First-principles data

| Compound | Space group | Case | Functional | Remark | Result |
|---|---|---|---|---|---|
| TiN (100) (Fm-3m) covered by LaAlO3 (11-20) (R-3c) (distorted by relaxation) | - | - | r2SCAN+rVV10 | an idealized interface; this method failed its lab check | inverse interface capacitance (electronic and ionic response) -1.2 m²/F; interface contribution to EOT (relaxed ions) -0.4 angstrom |
| cubic NaTaO3 | Pm-3m | - | DFT-r2SCAN | - | ⟨V_Bader⟩(Na) 8.8 Å3; ⟨V_Bader⟩(Ta) 8.8 Å3; ⟨V_Bader⟩(O) 14.6 Å3 |
| ordered Zr0.5Ti0.5NiGe | P-4m2 | - | DFT-r2SCAN | - | elastic Debye temperature θ_D 471.4 K |
| As1 Ba4 I5 | C2/m | - | r2SCAN+rVV10 | - | V_zz(As) -1.06 ×10²¹ V/m²; (V_xx − V_yy)/V_zz at the As site 0.91; absolute value of eQV_zz/h at the arsenic nucleus 7.95 MHz; highest-frequency As NQR line 4.50 MHz |
| Ag2ZrF6 | C2/c | - | DFT-r2SCAN | - | electron effective mass along a direction 11° from [101] 0.55 m₀; conduction-band effective mass along b 0.57 m₀; electron effective mass along a direction 7° from [10−1] 0.71 m₀ |
| YInGaAlN4 | Pm | - | DFT-PBEsol | - | ε_∞ (isotropic average) 6.758; zero-frequency electronic refractive index (directional average) 2.600 |
| Mg2SeS | P3m1 | - | r2SCAN with HSE06 band edges | - | p-type doping limit above the VBM 0.33 eV; n-type doping limit (E_CBM − E_F) -0.57 eV |
| Ca3 In3 Pd2 | P-62m | - | DFT-r2SCAN | - | volume-normalized absorption cross section of a small nanosphere in water (400–700 nm) 27 μm²/μm³; volume-normalized absorption cross section of a small nanosphere in water (700–1350 nm) 5.7 μm²/μm³ |
| Ca5 P3 | P6_3/mcm | - | DFT-r2SCAN | - | number of electrons in occupied 3p states per P atom 4.9; barycentre of the filled part of the P 3p band referenced to the Fermi energy -2.83 eV |
| Ba7Pd(BO3)6 | R-3 | at 300 K | DFT-r2SCAN | - | cubic force at classical thermal amplitudes (% of harmonic) 14; 4ph percentage of the scattering rate of heat-carrying modes 10; Wigner coherence term as a percentage of total κ_L 22 |
| Ge1 Te4 Ti1 | Cmc2_1 | - | r2SCAN+rVV10 and r2SCAN | signs depend on the cell's orientation | piezo coefficient d15 8.3 pC/N; piezo coefficient d24 13.4 pC/N; piezo coefficient d31 -1.9 pC/N; piezo coefficient d32 8.2 pC/N; piezo coefficient d33 0.9 pC/N |
| epsilon-Ag2V4O11 | C2/m | - | DFT-r2SCAN | - | highest polar LO phonon frequency 1016 cm-1 |
| Ba3Ag2Te4 | C2/m | - | r2SCAN+rVV10 | - | atomic volume 34.5 Å3/atom |
| Fm-3m Co2FeSi(110) on Pnma GdGaO3(001) | - | - | r2SCAN+rVV10 with HSE06 band edges | this method failed a lab check: a barrier's change between two metals on one substrate; 4f levels left out | electron Schottky barrier 2.09 eV; hole Schottky barrier 3.73 eV |
| Cd1 Pd2 Pt1 | Cmmm | - | DFT-r2SCAN | - | closest Pd–Cd contact distance 2.79 angstrom; closest Pd–Pt contact distance 2.79 angstrom |
| Ag1 Cd1 O4 V1 | Pnma | - | DFT-HSE06 | - | theoretical band gap 3.53 eV |
| SrCaCu | C2/m | - | DFT-r2SCAN | - | ρλ product along the least favorable axis 25.6 ×10⁻¹⁶ Ω m² |
| Cu1 F6 Fe1 | Fm-3m | - | DFT-HSE06 | - | electronic dielectric constant 3.52; index of refraction (n) 1.87; n_max − n_min 0.000; normal-incidence reflectance below the band gap 0.093; optical polarizability 11.8 Å³ per formula unit |
| B1 Li1 S4 Zn2 | Pnma | - | DFT-HSE06 | - | ΔE_f -0.88 eV per atom |
| Cs1 Pa2 S5 | Immm | - | r2SCAN+rVV10 | - | charge-current spin polarization P_j 100 % |
| Ca1 Pd6 Si4 | P-6m2 | - | DFT-r2SCAN | - | G-modulus 53.1 GPa; elastic modulus 143 GPa; transverse contraction ratio 0.35; density ρ 7.79 g/cm^3; bulk modulus of elasticity 161 GPa; universal anisotropy index A^U 0.29 |
| Co1 Ga1 Ni2 | C2/m | - | DFT-r2SCAN | - | magnetization 0.59 T; spin polarization P at the Fermi energy -48 % |
| Pt2Al3 | P-3m1 | (01-11) surface, ending in Al over Pt | DFT-r2SCAN | - | surface relaxation Δz of the outer Al atoms (relative to the slab center, outward positive) -0.36 angstrom |
| Bi1 Mg5 Y6 | Immm | - | DFT-r2SCAN | - | imaginary part of the dielectric constant due to interband transitions at 3 eV 11; imaginary part of the dielectric constant due to interband transitions at 5 eV 5.1 |
| InAl4Sb5 | Imm2 | - | r2SCAN and r2SCAN+rVV10 | - | electronic dielectric constant 10.8; ionic permittivity 1.47; index of refraction (n) 3.29; n_max − n_min 0.010; normal-incidence reflectance below the band gap 0.285; optical polarizability 55.2 Å³ per formula unit |
| Cr1 Ga1 Se3 | Pnma | - | DFT-r2SCAN | - | Pugh ratio (K/G) 1.70; v_l 3.60 km/s; S-wave velocity V_S 2.07 km/s; average elastic wave velocity v_m 2.29 km/s; T_D 236 K; minimum lattice thermal conductivity 0.51 W/(m·K) |
| Ga6 In1 Zn1 | P4/mmm | - | DFT-r2SCAN | - | bare intraband plasma frequency ħω_p 10.34 eV; minimum unscreened plasma energy over polarizations 9.91 eV; lowest plasmon energy 13.19 eV; Q_LSP (−ε′/ε″) at 633 nm 3.1; solar absorptance α_s (opaque) 8 %; T_lum (film thickness 10 nm) 9 % |
| B4 Ga1 P2 Sb3 | R3m | - | PET-OMat-S (machine-learned potential) | without LO-TO splitting | top zone-centre optical mode 752 cm-1 |
| Bi1 Ca1 F1 O2 | P2_1/m | - | DFT-HSE06 | - | theoretical minimum direct band gap 4.06 eV; theoretical E_g (with SOC) 3.40 eV; theoretical SOC-corrected minimum direct gap 3.90 eV |
| Fr2RbCmCl6 | Fm-3m | - | r2SCAN+rVV10 | - | number of electrons in occupied 4p states per Rb atom 6.0; barycentre of the filled part of the Rb 4p band referenced to the valence band edge E_v -8.52 eV; Cm 6d electron count per atom (filled states) 1.8; Cm 5f electron count per atom (filled states) 7.1; ε_5f − E_VBM (Cm, occupied states) -0.98 eV; number of electrons in occupied 3p states per Cl atom 5.6 |
| Al1 K1 Te2 | C2/c | - | DFT-PBEsol | - | atomic volume 35.4 Å3/atom |
| film of LaSi2 on BP (110) | - | - | DFT-r2SCAN | - | interface energy per unit area 0.98 J/m^2 |